r2SCAN+rVV10 run on BaSbAs (space group Pm, no. 6) finished: unit cell volume (Z = 2) = 192.9 Å³
SCAN run on rutile titanium dioxide (space group P42/mnm, no. 136) finished: unit cell volume = 62.44 Å³, number of atoms in the cell = 6
r2SCAN meta-GGA run on Ta6Fe5Rh (space group Immm, no. 71) finished: unit cell volume (24 atoms) = 352.6 Å³
SCAN+rVV10 run on Au2AsPO8 (space group C2) (remark: doubtful: it relaxed to a cell whose proportions differ from the given one's by over 8%) finished: unit cell volume = 335.4 Å³, number of formula units Z = 2